compound; symmetry; system; functional; remark; result
monoclinic C3Gd2Mo2; #12; (100) surface, outermost layer a half layer of C, subsurface Gd; r²SCAN; -; tensile surface stress τ averaged over in-plane directions 0.0 N/m
monoclinic Cs3Pu2Se6Th; #12; -; r2SCAN+rVV10; -; "plasma energy ħω_p 0.52 eV; root mean square (RMS) electron velocity on the Fermi surface 0.63 ×10⁵ m/s; electrical resistivity times electron MFP 133 ×10⁻¹⁶ Ω m²; smallest intraband plasma frequency 0.31 eV; maximum plasma energy ħω_p 0.65 eV; ρλ along the most favorable axis 79.0 ×10⁻¹⁶ Ω m²"
trigonal BaCu2S4Sn; #152; (0001) surface, outermost layer a half layer of Ba, subsurface S; r²SCAN; -; shift of the outer Ba atoms toward the vacuum, relative to the slab midplane -0.36 Å
cubic cadmium selenide (110) deposited on pyrochlore lutetium stannate (110); -; -; r2SCAN+rVV10 with HSE06 band edges; -; "valence band lineup (CdSe measured from Lu2Sn2O7) 1.69 eV; conduction band lineup (CdSe measured from Lu2Sn2O7) -1.37 eV"
orthorhombic CeRhSe3; #62; -; r2SCAN shifted to the HSE06 gap; -; "calculated absorption onset energy minus bandgap 0.18 eV; photon energy at which the direct absorption coefficient reaches 10 μm⁻¹ 1.28 eV; coefficient of direct absorption for 589 nm light 46 per μm; η_max of an ideal 0.5 μm thick solar cell (direct transitions only) 22.0 %"
Na3As; Fm-3m; -; r2SCANh; -; net magnetic moment μ 0.00 Bohr magnetons per atom
In4Al2NAs5; Pm; -; HSE06; -; volume 24.0 Å3/atom
orthorhombic Au2IrZn8; #71; -; r²SCAN; metallic, and in good metals electrons carry most of the heat; "B/G ratio 4.43; speed of longitudinal sound waves 3.81 km s⁻¹; transverse acoustic velocity 1.59 km s⁻¹; average acoustic velocity 1.79 km s⁻¹; Debye temp. 216 K; lower limit of lattice thermal conductivity 0.63 W/(m K)"
orthorhombic Au5Sb2Sr; #71; -; r²SCAN; -; "optical reflectivity R at 450 nm 49 %; optical reflectivity R at 550 nm 55 %; optical reflectivity R at 633 nm 58 %; optical reflectivity R at 650 nm 58 %"
rhombohedral Br6Cs2HgSn; #148; -; mTASK; doubtful; average electron effective mass 0.19 mₑ
Sr2TiIrO6; Fm-3m; -; r²SCAN; -; "μ_0M_s 0.096 T; spin polarization at E_F -84 %"
monoclinic MnNiO7V2; #5; under uniaxial strain of -1.5% in the [001] direction; PBEsol; not the ground state; volume 11.6 Å3/atom
orthorhombic Nd2S5U; #62; -; HSE06; 4f levels left out; calculated smallest direct band-gap energy E_g,dir 1.54 eV
orthorhombic AlFe2Pt3; #65; spin-unpolarized; MS0; -; calculated VBM–CBM gap 0.00 eV
Li3Zn3Ti6O16; P21; -; HSE06; -; "calculated smallest direct band-gap energy E_g,dir 1.60 eV; crystal density 4.28 g/cc; formation energy ΔE_cp relative to the most competing phases 8 meV atom⁻¹"
orthorhombic Ba2S4Ti; #62; -; r2SCAN+rVV10; -; "crystal density 3.92 g/cc; formation energy ΔE_cp relative to the most competing phases -5 meV atom⁻¹; E_coh 5.24 eV/atom"